Computed values

Ca3AgMg2 (P4/mmm) by GAM => volume of the unit cell (6 atoms) 176.9 Å³
NbOIBr (#1) by HSE06+D3(BJ) => unit-cell volume 193.6 Å³, number of formula units Z 2
Ba3CaAg4Sn4 (#5) by MACE-MPA-0 (machine-learned potential) => unit cell volume (24 atoms) 705.1 Å³
LaSiTe3 (P21/c) by r2SCAN+rVV10 => cell volume 642.0 Å³, number of formula units Z 4, volume per atom 32.10 Å³
Pt5GaP (#123) by r²SCAN => unit cell volume (7 atoms) 105.5 Å³
CuSc3O5 (P21/m) by r²SCAN => unit-cell volume 438.8 Å³, number of formula units Z 4
Hf2VO6 (#136) by r2SCAN+U => unit cell volume 209.3 Å³, number of formula units Z 2, volume per atom 11.63 Å³
Pd6Si (#123) by GGA-PBEsol => unit cell volume (Z = 1) 103.3 Å³
LiV2O4 (#227) by CHGNet 0.3.0 (machine-learned potential) => cell volume (Z = 8) 600.2 Å³
Ta3Hf2C5 (#8) by GGA-PBEsol => conventional cell volume (20 atoms) 238.5 Å³, volume per atom 11.92 Å³
CuAu-I-type PdMn by CHGNet 0.3.0 (machine-learned potential) (remark: not the ground state; doubtful: it relaxed to a cell whose proportions differ from the given one's by over 8%) => cell volume 30.36 Å³, number of formula units Z 1, volume per atom 15.18 Å³
InGaSe2 (#23) by GGA-PBE => unit cell volume (16 atoms) 427.6 Å³, volume per atom 26.73 Å³
Cu2Fe5(PO4)6 (#2) by r2SCAN+U => conventional cell volume (Z = 1) 408.9 Å³
FeCoAl2 (P4/mmm) by r²SCAN => conventional cell volume (Z = 1) 47.80 Å³
Rh2CuAl5 (#6) by GGA-PBE => conventional cell volume (Z = 1) 115.0 Å³, volume per atom 14.37 Å³
InSb (indium antimonide) (#123) by GGA-PBE => volume of the conventional unit cell (Z = 1) 59.47 Å³
Mg2ScCu (P4mm) by GGA-PBEsol => unit cell volume (4 atoms) 77.14 Å³
AgTlS2 (I-4m2) by SevenNet-l3i5 (machine-learned potential) (remark: doubtful: it relaxed to a cell whose proportions differ from the given one's by over 8%) => volume of the conventional unit cell 184.8 Å³, number of formula units Z 2
Ba2CuTeO6 (C2/m) by GGA-PBE (remark: it relaxed far from the starting structure) => volume of the unit cell (40 atoms) 605.6 Å³
Sr4In2N (I41/amd) by MACE-MPA-0 (machine-learned potential) => unit-cell volume (28 atoms) 841.9 Å³
Ba2BiTeO6 (#225) by r²SCAN => unit cell volume 653.6 Å³, number of formula units Z 4
AuGaSe2 (#122) by r²SCAN => volume of the unit cell 392.6 Å³, number of atoms in the cell 16
Tl2SnS3 (Cmcm) by r²SCAN => unit cell volume (24 atoms) 679.0 Å³
Na2CdSnS4 (#10) by r2SCAN+rVV10 => unit-cell volume 166.1 Å³, number of atoms in the cell 8
ScGaAl2O6 (#8) by PET-OMat-S (machine-learned potential) => volume of the conventional unit cell 219.6 Å³, number of atoms in the cell 20, volume per atom 10.98 Å³
Ir2RhAl3 (#123) by PET-OMat-S (machine-learned potential) => unit cell volume (Z = 1) 81.76 Å³
PrTa3O9 (P21/m) by r²SCAN => unit cell volume (Z = 2) 338.0 Å³
CaMg2As2 (#164) by r²SCAN => conventional cell volume (5 atoms) 116.5 Å³, volume per atom 23.29 Å³
ZrPd3Ge2Si2 (Pm) by MACE-MPA-0 (machine-learned potential) (remark: doubtful: it relaxed to a cell whose proportions differ from the given one's by over 8%) => unit cell volume 133.0 Å³, number of atoms in the cell 8
CdPbAs2 (#122) by r²SCAN => volume of the unit cell 479.8 Å³, number of atoms in the cell 16, volume per atom 29.99 Å³
Al4BP5 (#160) by GGA-PBEsol => cell volume (hexagonal axes) 561.2 Å³, number of atoms in the cell 30, volume per atom 18.71 Å³
SiPCl (Pmn21) by r2SCAN+D4 => volume of the unit cell 137.3 Å³, number of formula units Z 2, volume per atom 22.89 Å³